First-principles data

Ge4SbTe5 (Immm)
functional: r2SCAN+rVV10
Vzz(Sb): -8.37 ×10²¹ V/m²
EFG asymmetry (Sb): 0.45
magnitude of the Sb quadrupole coupling constant: 110 MHz
position of the highest-frequency peak in the antimony NQR spectrum: 31.8 MHz